Crystal; Space group; System; Theory; Remark; Result
orthorhombic ScP5O14; Pnma; -; r²SCAN, from the elastic constants; -; "polycrystalline longitudinal sound velocity 6.10 km/s; S-wave velocity VS of the polycrystalline aggregate 3.40 km/s; Debye temperature (TD) derived from the elastic tensor 476 K"
orthorhombic ScNiB4; Pbam; -; r²SCAN; -; "B–B nearest-neighbor distance 1.71 Å; nearest-neighbour bond length d(Ni–B) 2.15 Å; nearest-neighbour bond length d(Sc–B) 2.47 Å"
monoclinic CuMg4O5; C2/m; at 600 K; r²SCAN; -; "lattice thermal conductivity κL in the a direction 7.1 W/(m·K); phonon thermal conductivity along b 8.5 W/(m·K); κL,c 8.8 W/(m·K)"
Hf3Pd2ZnAl3; P-62m; -; r²SCAN; -; "electron occupation of the 5d subshell per hafnium atom 3.0; occupied Hf 5d band centre relative to EF -2.75 eV; electron occupation of the 4d subshell per palladium atom 9.1; occupied Pd 4d band centre relative to EF -4.43 eV; electron occupation of the 3d subshell per zinc atom 9.9; occupied Zn 3d band centre relative to EF -8.36 eV"
cubic Ba2PtAu; Fm-3m; -; r²SCAN; -; "CIE 1976 lightness 71; redness (a*) -7; b* coordinate in CIELAB colour space -5; CIELAB chroma 9"
monoclinic Ba3Th2ZrAs6; C2/m; -; r²SCAN+SOC; -; "spin-orbit split-off energy 0.28 eV; spin-orbit-induced spin splitting in the valence band 0.00 meV; k-linear spin-splitting coefficient of the valence band 0.00 eV Å; conduction-band spin splitting 0.00 meV; spin-splitting coefficient αCB 0.00 eV Å"
hexagonal Ta2VB6; P6/mmm; -; r²SCAN; -; "electron occupation of the 5d subshell per tantalum atom 3.9; occupied Ta 5d band centre relative to EF -5.04 eV; electron occupation of the 3d subshell per vanadium atom 3.9; occupied V 3d band centre relative to EF -2.78 eV; electron occupation of the 2p subshell per boron atom 2.6; occupied B 2p band centre relative to EF -6.49 eV"
CaAlB3O7; Cmme; electrons; r²SCAN+SOC; -; "thermoelectric power (TEP) at 900 K with doping of 1e+18 per cubic centimetre -653 uV/K; thermoelectric power (TEP) at 900 K with doping of 1e+19 per cubic centimetre -456 uV/K; thermoelectric power (TEP) at 900 K with doping of 1e+20 per cubic centimetre -265 uV/K; thermoelectric power (TEP) at 900 K with doping of 1e+21 per cubic centimetre -114 uV/K"
triclinic Hg2AsI2; P-1; -; PET-MAD-S 1.6+D3(BJ) (machine-learned potential); -; lowest ω_opt(Γ) (< 0 if imaginary) 26.51 cm^-1
monoclinic LaAgC; C2/m; -; r²SCAN; -; "unscreened Drude plasma frequency ħω_p 3.17 eV; lowest principal unscreened plasma frequency 2.41 eV; first (lowest) plasmon energy 11.94 eV; LSPR quality factor −ε′/ε″ (λ = 633 nm) 0.13; solar absorptance of an opaque sample 49 %; light transmittance τv of a 10 nm layer 41 %"
orthorhombic VMn3Ru4; Pmmm; -; r²SCAN; -; density of states at the Fermi level 0.52 per eV per atom
SrCa3Sn12; P4/mmm; -; r²SCAN; -; "electron occupation of the 5s subshell per tin atom 1.7; occupied Sn 5s band centre relative to EF -6.87 eV; electron occupation of the 5p subshell per tin atom 2.7; occupied Sn 5p band centre relative to EF -2.78 eV"
Sr2Pt3InGa4; P-4m2; -; r²SCAN; -; "strontium 4d density of states at the Fermi energy per eV per strontium atom 0.47; platinum 5d density of states at the Fermi energy per eV per platinum atom 0.30; indium 5s density of states at the Fermi energy per eV per indium atom 0.039; indium 5p density of states at the Fermi energy per eV per indium atom 0.26; gallium 4s density of states at the Fermi energy per eV per gallium atom 0.048; gallium 4p density of states at the Fermi energy per eV per gallium atom 0.53"
tetragonal Y4Co3Ga16; P4/mmm; -; r²SCAN; -; "plasma frequency along the a axis 3.1 eV; c-axis plasma frequency 1.5 eV"
MoPd3; R-3m; -; r²SCAN; -; "stiffness matrix element C11 297 GPa; stiffness matrix element C12 214 GPa; stiffness matrix element C13 120 GPa; stiffness matrix element C33 364 GPa; stiffness matrix element C44 63.1 GPa; stiffness matrix element C14 27.7 GPa"
trigonal ordered Ba0.5Ca0.5AgAu; P-3m1; -; r²SCAN; -; "optical reflectivity R at 450 nm 59 %; optical reflectivity R at 550 nm 61 %; optical reflectivity R at 633 nm 59 %; optical reflectivity R at 650 nm 59 %"
orthorhombic ZrNiRuZn; Pmmm; -; r²SCAN; -; "nearest-neighbour bond length d(Ni–Zn) 2.65 Å; nearest-neighbour bond length d(Zr–Ru) 2.65 Å"
Au(111)/Ta-ended Ta2N(0001) (ε-Fe2N type) interface; -; -; r²SCAN+rVV10; -; "work of separation 4.00 J m⁻²; Wad (capped at 2γ_metal) 2.45 J m⁻²; wetting angle θ 0 °; film–substrate separation 2.10 Å"
rhombohedral Ca3Cu7Al2; R-3m; -; r²SCAN; -; "average QTAIM charge of Ca 1.32 e; average QTAIM charge of Cu -0.86 e; average QTAIM charge of Al 1.03 e"
monoclinic C2H10Ce2F10N2; C2/c; n-type conduction; r²SCAN+SOC; The electrons are so heavy that they may hop rather than move in bands, which the calculation assumes; "thermoelectric power (TEP) at 600 K with doping of 1e+18 per cubic centimetre -884 uV/K; thermoelectric power (TEP) at 600 K with doping of 1e+19 per cubic centimetre -686 uV/K; thermoelectric power (TEP) at 600 K with doping of 1e+20 per cubic centimetre -487 uV/K; thermoelectric power (TEP) at 600 K with doping of 1e+21 per cubic centimetre -289 uV/K"
cubic barium silicofluoride; Fm-3m; +3% biaxial strain in the (001) plane; r²SCAN+D3(BJ); -; "lowest ω_opt(Γ) (< 0 if imaginary) 28.01 cm^-1; average high-frequency dielectric constant 1.719; n_avg (long-wavelength limit, mean over directions) 1.311; birefringence n∥ − n⊥ relative to the optic axis 0.006"
hexagonal K6ZnSe4; P63mc; -; DD-RSH-CAM with spin-orbit coupling; -; computed lowest direct band-to-band transition energy minus band gap in DD-RSH-CAM 0.00 eV
trigonal ordered SnZnS1.75Se0.25; P3m1; -; rev-vdW-DF2; -; formation energy -0.6 eV/atom
tetragonal Ti3CrIr2; P4/mmm; -; r²SCAN; -; net magnetization 0.1 μB per atom